First-principles data

orthorhombic Ge11Si5O32 in Cmmm; evGW0 from r2SCAN; evGW0 direct band gap 5.87 eV